HSE06 with spin–orbit coupling predicts that holes in Heusler GaVRu$_{2}$ has a thermoelectric power at 600 K and a carrier density of 1e+18 cm⁻³ of -5 μV K⁻¹, a thermoelectric power at 600 K and a carrier density of 1e+19 cm⁻³ of 12 μV K⁻¹, a thermoelectric power at 600 K and a carrier density of 1e+20 cm⁻³ of 112 μV K⁻¹ and a thermoelectric power at 600 K and a carrier density of 1e+21 cm⁻³ of 49 μV K⁻¹.
HSE06 gives L12 AgPt$_{3}$ (+2.4% biaxial strain in the (001) plane, other dimensions held) an electronic DOS in a window of about ±0.2 eV centered on the Fermi energy of 0.678 states/eV per atom, a mean magnitude of the group velocity on the Fermi surface of 5.261 10⁵ m/s, an energy difference ΔE with respect to the unstrained lattice of 23.32 meV/atom and an average in-plane stress (tensile positive) of 9.428 GPa.
r²SCAN+rVV10 predicts that C26H18Br2N2Ni (P-1) has an E$_{hull}$ of 247 meV/atom, a cohesive energy of the solid of 5.27 eV/atom and a crystallographic density D$_{x}$ of 1.78 g/cm3.
MACE-MPA-0 (machine-learned potential) gives Fe$_{2}$Ni$_{5}$Mn (I4/mmm) (-3% biaxial strain in the (001) plane, other dimensions held) an energy difference ΔE with respect to the unstrained lattice of 28.26 meV/atom and an average in-plane stress (tensile positive) of -14.21 GPa.